Calculated properties

* chalcopyrite-type CuPN<sub>2</sub>: AFQMC on cohesion (with the RPA's size correction) cohesive energy by AFQMC 4.495 eV per atom, share of the cohesive energy that comes from correlation 54 %
* Mg2PN3 in Cmc21: AFQMC on cohesion (with the RPA's size correction) cohesive energy by AFQMC 4.652 eV per atom, share of the cohesive energy that comes from correlation 43 %